DFT results

When Ba3LaAg4 (P4/mmm) is calculated with r²SCAN, the La-site Vzz is 7.51 ×10²¹ V/m², the EFG asymmetry parameter η at the La site is 0.00, the La quadrupolar coupling constant CQ (absolute value) is 37.4 MHz and the maximum lanthanum nuclear quadrupole resonance (NQR) frequency is 8.02 MHz.
When Mn2Pt9Bi (P4/mmm) is calculated with r²SCAN, the Mn-site Vzz is -0.22 ×10²¹ V/m², the EFG asymmetry parameter η at the Mn site is 0.00, the Mn quadrupolar coupling constant CQ (absolute value) is 1.78 MHz, the maximum manganese nuclear quadrupole resonance (NQR) frequency is 0.535 MHz, the Bi-site Vzz is 18.4 ×10²¹ V/m² and the EFG asymmetry parameter η at the Bi site is 0.00.
When IrMoO6 (P21/c) is calculated with r²SCAN, the Mo-site Vzz is -0.65 ×10²¹ V/m², the EFG asymmetry parameter η at the Mo site is 0.49, the Mo quadrupolar coupling constant CQ (absolute value) is 0.347 MHz and the maximum molybdenum nuclear quadrupole resonance (NQR) frequency is 0.100 MHz.
We ran r²SCAN on Pb2InGeS5 (Cmc21) and found that its In-site Vzz is -5.19 ×10²¹ V/m², its EFG asymmetry parameter η at the In site is 0.99, its In quadrupolar coupling constant CQ (absolute value) is 97.0 MHz, its maximum indium nuclear quadrupole resonance (NQR) frequency is 14.8 MHz, its Ge-site Vzz is -7.01 ×10²¹ V/m² and its EFG asymmetry parameter η at the Ge site is 0.24.
When AgVWO6 (P-31c) is calculated with r²SCAN, the W-site Vzz is 2.70 ×10²¹ V/m², the EFG asymmetry parameter η at the W site is 0.00, the O-site Vzz is 2.66 ×10²¹ V/m², the EFG asymmetry parameter η at the O site is 0.60, the O quadrupolar coupling constant CQ (absolute value) is 1.65 MHz and the maximum oxygen nuclear quadrupole resonance (NQR) frequency is 0.465 MHz.
We ran r²SCAN on Y2ZrInO (P4/mmm) and found that its Zr-site Vzz is -10.3 ×10²¹ V/m², its EFG asymmetry parameter η at the Zr site is 0.00, its Zr quadrupolar coupling constant CQ (absolute value) is 43.8 MHz, its maximum zirconium nuclear quadrupole resonance (NQR) frequency is 13.1 MHz and its In-site Vzz is -3.56 ×10²¹ V/m².
We ran r²SCAN on Pt2Sb (C2/m) and found that its Sb-site Vzz is 5.48 ×10²¹ V/m², its EFG asymmetry parameter η at the Sb site is 0.10, its Sb quadrupolar coupling constant CQ (absolute value) is 71.9 MHz and its maximum antimony nuclear quadrupole resonance (NQR) frequency is 21.5 MHz.
When Hf2RhPd (C2/m) is calculated with r²SCAN, the Rh-site Vzz is 6.67 ×10²¹ V/m², the EFG asymmetry parameter η at the Rh site is 0.16, the Pd-site Vzz is 7.01 ×10²¹ V/m², the EFG asymmetry parameter η at the Pd site is 0.52, the Pd quadrupolar coupling constant CQ (absolute value) is 112 MHz and the maximum palladium nuclear quadrupole resonance (NQR) frequency is 32.0 MHz.
When TlMgVBr6 (C2) is calculated with r²SCAN+U+rVV10, the Tl-site Vzz is -4.72 ×10²¹ V/m², the EFG asymmetry parameter η at the Tl site is 0.24, the Mg-site Vzz is 0.175 ×10²¹ V/m², the EFG asymmetry parameter η at the Mg site is 0.47, the Mg quadrupolar coupling constant CQ (absolute value) is 0.843 MHz and the maximum magnesium nuclear quadrupole resonance (NQR) frequency is 0.243 MHz.
We ran r²SCAN on CaPdSn2 (P21/m) and found that its Ca-site Vzz is 1.57 ×10²¹ V/m², its EFG asymmetry parameter η at the Ca site is 0.17, its Ca quadrupolar coupling constant CQ (absolute value) is 1.55 MHz, its maximum calcium nuclear quadrupole resonance (NQR) frequency is 0.331 MHz, its Pd-site Vzz is -4.52 ×10²¹ V/m² and its EFG asymmetry parameter η at the Pd site is 0.03.
We ran r²SCAN on SrPtAs2 (P2/m) and found that its Sr-site Vzz is 1.26 ×10²¹ V/m², its EFG asymmetry parameter η at the Sr site is 0.38, its Sr quadrupolar coupling constant CQ (absolute value) is 9.30 MHz, its maximum strontium nuclear quadrupole resonance (NQR) frequency is 1.53 MHz, its As-site Vzz is 18.2 ×10²¹ V/m² and its EFG asymmetry parameter η at the As site is 0.19.
We ran r²SCAN on VNi9Si2 (P4/mmm) and found that its V-site Vzz is 2.13 ×10²¹ V/m², its EFG asymmetry parameter η at the V site is 0.00, its V quadrupolar coupling constant CQ (absolute value) is 2.68 MHz, its maximum vanadium nuclear quadrupole resonance (NQR) frequency is 0.575 MHz, its Si-site Vzz is 0.11 ×10²¹ V/m² and its EFG asymmetry parameter η at the Si site is 0.00.
We ran r²SCAN on CaRhGe3 (Cmmm) and found that its Ca-site Vzz is 1.00 ×10²¹ V/m², its EFG asymmetry parameter η at the Ca site is 0.14, its Ca quadrupolar coupling constant CQ (absolute value) is 0.984 MHz, its maximum calcium nuclear quadrupole resonance (NQR) frequency is 0.210 MHz, its Rh-site Vzz is -6.04 ×10²¹ V/m² and its EFG asymmetry parameter η at the Rh site is 0.22.
When Sr5Rh2Bi (I4/mcm) is calculated with r²SCAN, the Rh-site Vzz is -2.90 ×10²¹ V/m², the EFG asymmetry parameter η at the Rh site is 0.02, the Bi-site Vzz is 3.16 ×10²¹ V/m², the EFG asymmetry parameter η at the Bi site is 0.00, the Bi quadrupolar coupling constant CQ (absolute value) is 32.3 MHz and the maximum bismuth nuclear quadrupole resonance (NQR) frequency is 5.38 MHz.
When CsLi2Ca2Br7 (I4/mmm) is calculated with r²SCAN+rVV10, the Cs-site Vzz is -1.09 ×10²¹ V/m², the EFG asymmetry parameter η at the Cs site is 0.00, the Cs quadrupolar coupling constant CQ (absolute value) is 0.091 MHz, the maximum cesium nuclear quadrupole resonance (NQR) frequency is 0.019 MHz, the Li-site Vzz is -0.026 ×10²¹ V/m² and the EFG asymmetry parameter η at the Li site is 0.00.
When HfPtCu (Cmcm) is calculated with r²SCAN, the Cu-site Vzz is 6.41 ×10²¹ V/m² and the EFG asymmetry parameter η at the Cu site is 0.14.
We ran r²SCAN+rVV10 on Mn2TaTe6 (C2/m) and found that its Mn-site Vzz is 1.40 ×10²¹ V/m², its EFG asymmetry parameter η at the Mn site is 0.48, its Mn quadrupolar coupling constant CQ (absolute value) is 11.2 MHz, its maximum manganese nuclear quadrupole resonance (NQR) frequency is 3.22 MHz, its Ta-site Vzz is 18.2 ×10²¹ V/m² and its EFG asymmetry parameter η at the Ta site is 0.43.
When Ba2MgPt4Sn3 (P-4m2) is calculated with r²SCAN, the Ba-site Vzz is -3.21 ×10²¹ V/m², the EFG asymmetry parameter η at the Ba site is 0.12, the Ba quadrupolar coupling constant CQ (absolute value) is 18.3 MHz, the maximum barium nuclear quadrupole resonance (NQR) frequency is 9.19 MHz, the Mg-site Vzz is 1.26 ×10²¹ V/m² and the EFG asymmetry parameter η at the Mg site is 0.00.
When Li2CaAl2Ge2 (R-3m) is calculated with r²SCAN, the Ge-site Vzz is -4.24 ×10²¹ V/m², the EFG asymmetry parameter η at the Ge site is 0.00, the Ge quadrupolar coupling constant CQ (absolute value) is 20.1 MHz and the maximum germanium nuclear quadrupole resonance (NQR) frequency is 3.35 MHz.
We ran r²SCAN+rVV10 on Fr2PbTe2 (Ibam) and found that its Fr-site Vzz is -6.83 ×10²¹ V/m², its EFG asymmetry parameter η at the Fr site is 0.08, its Pb-site Vzz is -4.94 ×10²¹ V/m², its EFG asymmetry parameter η at the Pb site is 0.10, its Te-site Vzz is -17.3 ×10²¹ V/m² and its EFG asymmetry parameter η at the Te site is 0.72.
When K3BeH5 (I4/mcm) is calculated with r²SCAN, the Be-site Vzz is -0.051 ×10²¹ V/m², the EFG asymmetry parameter η at the Be site is 0.00, the Be quadrupolar coupling constant CQ (absolute value) is 0.066 MHz and the maximum beryllium nuclear quadrupole resonance (NQR) frequency is 0.033 MHz.
We ran r²SCAN on BaSn(SO4)2 (P-3) and found that its S-site Vzz is -0.48 ×10²¹ V/m², its EFG asymmetry parameter η at the S site is 0.00, its S quadrupolar coupling constant CQ (absolute value) is 0.803 MHz and its maximum sulfur nuclear quadrupole resonance (NQR) frequency is 0.402 MHz.
We ran r²SCAN on thio-LISICON Li4GeS4 and found that its Ge-site Vzz is 2.71 ×10²¹ V/m², its EFG asymmetry parameter η at the Ge site is 0.38, its Ge quadrupolar coupling constant CQ (absolute value) is 12.8 MHz and its maximum germanium nuclear quadrupole resonance (NQR) frequency is 2.12 MHz.
When C4H4ClN3 (Cmce) is calculated with r²SCAN+rVV10, the Cl-site Vzz is 35.8 ×10²¹ V/m², the EFG asymmetry parameter η at the Cl site is 0.11, the Cl quadrupolar coupling constant CQ (absolute value) is 70.8 MHz and the maximum chlorine nuclear quadrupole resonance (NQR) frequency is 35.5 MHz.
When RbK2BAs2 (C2/c) is calculated with r²SCAN+rVV10, the Rb-site Vzz is -3.08 ×10²¹ V/m², the EFG asymmetry parameter η at the Rb site is 0.64, the Rb quadrupolar coupling constant CQ (absolute value) is 9.94 MHz, the maximum rubidium nuclear quadrupole resonance (NQR) frequency is 5.30 MHz, the K-site Vzz is 1.38 ×10²¹ V/m² and the EFG asymmetry parameter η at the K site is 0.53.
We ran r²SCAN on Sc2RhAl3 (P63/mmc) and found that its Sc-site Vzz is 0.63 ×10²¹ V/m², its EFG asymmetry parameter η at the Sc site is 0.00, its Sc quadrupolar coupling constant CQ (absolute value) is 3.36 MHz, its maximum scandium nuclear quadrupole resonance (NQR) frequency is 0.721 MHz, its Rh-site Vzz is 2.13 ×10²¹ V/m² and its EFG asymmetry parameter η at the Rh site is 0.00.
We ran r²SCAN+U on CsFe(SO4)2 (P-3m1) and found that its Cs-site Vzz is 3.46 ×10²¹ V/m², its EFG asymmetry parameter η at the Cs site is 0.00, its Cs quadrupolar coupling constant CQ (absolute value) is 0.287 MHz, its maximum cesium nuclear quadrupole resonance (NQR) frequency is 0.061 MHz, its Fe-site Vzz is 1.20 ×10²¹ V/m² and its EFG asymmetry parameter η at the Fe site is 0.03.
When Tl2PuO2F4 (C2/m) is calculated with r²SCAN+U, the F-site Vzz is 4.57 ×10²¹ V/m² and the EFG asymmetry parameter η at the F site is 0.70.
When Sc8SbAs3Te4 (R-3m) is calculated with r²SCAN, the Sb-site Vzz is 0.52 ×10²¹ V/m², the EFG asymmetry parameter η at the Sb site is 0.00, the Sb quadrupolar coupling constant CQ (absolute value) is 6.83 MHz, the maximum antimony nuclear quadrupole resonance (NQR) frequency is 2.05 MHz, the As-site Vzz is -0.46 ×10²¹ V/m² and the EFG asymmetry parameter η at the As site is 0.24.
When Y2RhPtIn4 (Amm2) is calculated with r²SCAN, the Rh-site Vzz is -3.02 ×10²¹ V/m².
We ran r²SCAN on La3Ru2Ga9 (Immm) and found that its Ru-site Vzz is -2.15 ×10²¹ V/m², its EFG asymmetry parameter η at the Ru site is 0.09, its Ru quadrupolar coupling constant CQ (absolute value) is 23.9 MHz and its maximum ruthenium nuclear quadrupole resonance (NQR) frequency is 7.16 MHz.
When Ta2Nb2Tc (I4/mmm) is calculated with r²SCAN, the Nb-site Vzz is 2.34 ×10²¹ V/m², the EFG asymmetry parameter η at the Nb site is 0.00, the Nb quadrupolar coupling constant CQ (absolute value) is 18.1 MHz, the maximum niobium nuclear quadrupole resonance (NQR) frequency is 3.02 MHz, the Tc-site Vzz is -3.99 ×10²¹ V/m² and the EFG asymmetry parameter η at the Tc site is 0.00.